Computed values

We ran r2SCAN on GaCoMnTa in #216 (remark: without LO-TO splitting) and found that its highest Γ-point phonon frequency is 292 cm⁻¹.